Calculated properties

| crystal | space group | theory | result |
|---|---|---|---|
| YMnSn2 | Pbam | r²SCAN | Y 4d partial density of states at the Fermi level per eV per Y atom 0.62; Mn 3d partial density of states at the Fermi level per eV per Mn atom 0.51; Sn 5s partial density of states at the Fermi level per eV per Sn atom 0.029; Sn 5p partial density of states at the Fermi level per eV per Sn atom 0.29 |
| Cu1 Fe1 Ga2 Hf2 Ir2 | P$\bar{4}$m2 | r²SCAN | Hf 5d partial density of states at the Fermi level per eV per Hf atom 0.36; Fe 3d partial density of states at the Fermi level per eV per Fe atom 1.29; Ir 5d partial density of states at the Fermi level per eV per Ir atom 0.42; Cu 3d partial density of states at the Fermi level per eV per Cu atom 0.13; Ga 4s partial density of states at the Fermi level per eV per Ga atom 0.035; Ga 4p partial density of states at the Fermi level per eV per Ga atom 0.28 |
| Co2AuGe4 | R-3m | r²SCAN | Co 3d partial density of states at the Fermi level per eV per Co atom 0.66; Au 5d partial density of states at the Fermi level per eV per Au atom 0.10; Ge 4s partial density of states at the Fermi level per eV per Ge atom 0.050; Ge 4p partial density of states at the Fermi level per eV per Ge atom 0.28 |
| P2 Sc1 Y1 | R$\bar{3}$m | r²SCAN | Y 4d partial density of states at the Fermi level per eV per Y atom 0.098; Sc 3d partial density of states at the Fermi level per eV per Sc atom 0.094; P 3p partial density of states at the Fermi level per eV per P atom 0.081 |
| Al7 Au1 Ba2 | P4mm | r²SCAN | Ba 5d partial density of states at the Fermi level per eV per Ba atom 0.40; Au 5d partial density of states at the Fermi level per eV per Au atom 0.072; Al 3p partial density of states at the Fermi level per eV per Al atom 0.27 |
| Ga1 Ge5 Ni1 Y2 | Amm2 | r²SCAN | Y 4d partial density of states at the Fermi level per eV per Y atom 0.52; Ni 3d partial density of states at the Fermi level per eV per Ni atom 0.40; Ga 4s partial density of states at the Fermi level per eV per Ga atom 0.028; Ga 4p partial density of states at the Fermi level per eV per Ga atom 0.22; Ge 4s partial density of states at the Fermi level per eV per Ge atom 0.016; Ge 4p partial density of states at the Fermi level per eV per Ge atom 0.28 |
| Ca3 Ga4 Y1 | P4/mmm | r²SCAN | Ca 3d partial density of states at the Fermi level per eV per Ca atom 0.30; Y 4d partial density of states at the Fermi level per eV per Y atom 0.89; Ga 4s partial density of states at the Fermi level per eV per Ga atom 0.039; Ga 4p partial density of states at the Fermi level per eV per Ga atom 0.43 |
| Ga1 Ir2 Mg1 | Fm$\bar{3}$m | r²SCAN | Ir 5d partial density of states at the Fermi level per eV per Ir atom 0.30; Ga 4s partial density of states at the Fermi level per eV per Ga atom 0.032; Ga 4p partial density of states at the Fermi level per eV per Ga atom 0.16 |
| Au6 Ca2 In1 | P$\bar{3}$m1 | r²SCAN | Ca 3d partial density of states at the Fermi level per eV per Ca atom 0.26; Au 5d partial density of states at the Fermi level per eV per Au atom 0.061; In 5s partial density of states at the Fermi level per eV per In atom 0.095; In 5p partial density of states at the Fermi level per eV per In atom 0.37 |
| Ba1 Hg1 | Pm$\bar{3}$m | r²SCAN | Ba 5d partial density of states at the Fermi level per eV per Ba atom 0.84; Hg 5d partial density of states at the Fermi level per eV per Hg atom 0.014 |
| S6 Sc1 Ti3 | P$\bar{1}$ | r²SCAN | Sc 3d partial density of states at the Fermi level per eV per Sc atom 0.18; Ti 3d partial density of states at the Fermi level per eV per Ti atom 0.47; S 3p partial density of states at the Fermi level per eV per S atom 0.033 |
| Y3Si | Pnma | r²SCAN | Y 4d partial density of states at the Fermi level per eV per Y atom 0.45; Si 3p partial density of states at the Fermi level per eV per Si atom 0.078 |